Computed values

Crystal & Space group & Functional & Result \\
\hline
β-AgK2F4 & - & r2SCAN & conventional cell volume (Z = 2) 242.3 Å³ \\
TiHfC2 & Pmmn, No. 59 & PBE & unit-cell volume 91.78 Å³; number of formula units Z 2 \\